Simulation summary

HSE06 predicts that LiSiB (No. 216) has a calculated least direct gap of 3.14 eV. r²SCAN+rVV10 predicts that La₆RhCl₁₁ (No. 12) has a mean Bader basin volume (La) of 22.3 Å³, a mean Bader basin volume (Rh) of 34.6 Å³ and a mean Bader basin volume (Cl) of 29.1 Å³. r2SCAN predicts that MgCo₆As₃P (No. 38) has a volume of 12.4 Å³ per atom. r²SCAN+rVV10 predicts that In₂GaTe₄ (No. 121) has a mean Bader basin volume (In) of 25.2 Å³, a mean Bader basin volume (Ga) of 18.4 Å³ and a mean Bader basin volume (Te) of 43.3 Å³. r²SCAN with HSE06 band edges predicts that S on F's site in YInF6 (Fm-3m) (in the growth that favours it most) (remark: further charges may be stable) has a formation energy with Fermi level at valence band top (charge +3) of -5.96 eV, a formation energy with Fermi level at valence band top (charge +2) of -3.80 eV, a formation energy with Fermi level at valence band top (charge +1) of -1.41 eV, a formation energy with Fermi level at valence band top (charge 0) of 2.16 eV and a formation energy with Fermi level at valence band top (charge -1) of 7.25 eV. HSE06 gives NaAlVCl₆ (No. 163) a calculated least direct gap of 4.31 eV. r2SCAN predicts that BaMg₉Al₃ (No. 12) has an absorption of a small sphere in water (400 to 700 nm) of 9.6 μm²/μm³ and an absorption of a small sphere in water (700 to 1350 nm) of 2.4 μm²/μm³. r²SCAN+rVV10 gives P63/mcm Sc5Si3(10-10) on Pnma GdScO3(001) (remark: this method failed a lab check: work of separation) a work of separation of 2.41 J/m².